Simulation summary

[r2SCAN+rVV10] P63/mmc CaIn2P2(0001) on I4/mmm Li2CN2(101): work of separation = 0.622 J/m^2, minimum interfacial distance = 2.30 angstrom, interface dipole potential = 2.25 eV
[r²SCAN] ScTiInAl (space group I4/mmm), on the lattice of ZrScInAl: average nearest-neighbor distance ⟨dNN⟩ = 2.997 angstrom, mean distance between the titanium site and the 12 closest atoms = 3.079 angstrom
[r²SCAN] Co63Ni23Hf14 amorphous alloy (remark: a learned potential made the glass; some cells are partly ordered; this method failed its lab check): phonon contribution to the thermal conductivity at 300 K = 0.70 W/m-K
[HSE06] Cd3HgSTe3 (space group Pm), pressurized to 3 GPa: calculated smallest direct gap = 1.038 eV
[r²SCAN] HoNi9In2 (space group P4/mbm): n(In 5p) per atom summed over filled states = 2.5, In 5p-band center vs. EF (occupied states) = -4.02 eV
[r²SCAN] NiGa (space group P6/mmm): mean Bader basin volume V_Bader of Ni = 12.5 Å^3, mean Bader basin volume V_Bader of Ga = 15.2 Å^3
[r²SCAN] Mn2ScZrS6 (space group R3): plasma energy = 1.73 eV, Fermi-surface rms average of vF = 3.29 ×10⁵ m/s, bulk resistivity × electron mean free path = 56.8 ×10⁻¹⁶ Ω m², min. plasma freq. = 1.55 eV, maximum Drude plasma frequency = 2.03 eV, best-axis ρλ = 42.5 ×10⁻¹⁶ Ω m²
[HISS] Fr5CuO2Te (space group P4/mmm): lowest optical phonon frequency at Γ (imaginary shown as negative) = 26.24 1/cm